## MgSiAsP in I2₁2₁2₁, orthorhombic, C_As center, in the growth limit that most favours this defect
r2SCAN with HSE06 band edges results
remark: further charges may be stable
formation energy with Fermi level at valence band top (charge -1): 3.18 eV

## Sr3IrC4 in C2/m
DFT-r2SCAN results
remark: metallic, and in good metals electrons carry most of the heat
bulk over shear modulus: 2.41
longitudinal sound speed: 4.09 km/s
transverse sound speed: 2.11 km/s
mean sound speed: 2.37 km/s
Debye temperature: 264 K
minimum lattice thermal conductivity: 0.65 W/(m K)

## Sn₃Ge₄Si₃ in Imm2, orthorhombic
DFT-r2SCAN results
volume: 25.4 Å³ per atom

## indium vanadium oxide (In₂V₂O₇) in C2/m, monoclinic
DFT-PBEsol results
lowest optical phonon at the zone centre (negative if imaginary): 117.0 cm⁻¹